First-principles data

r²SCAN predicts that AuCu<sub>2</sub>Ge (P4/mmm, tetragonal) has a net spin moment of 0.00 Bohr magnetons per atom. r²SCAN gives Al<sub>3</sub>CoFe (P3m1, trigonal) a net spin moment of 0.00 Bohr magnetons per atom.